Computed values

Al2PSb in R3m / PET-MAD-S 1.6+D3(BJ) (machine-learned potential) / average κL at 300 K: 34.04 W m-1 K-1 / lattice thermal conductivity κ⊥ (normal to c) at 300 K: 36.90 W m-1 K-1 / κL,c(300 K): 28.32 W m-1 K-1 / average lattice thermal conductivity of the isotopically pure crystal at 300 K: 34.68 W m-1 K-1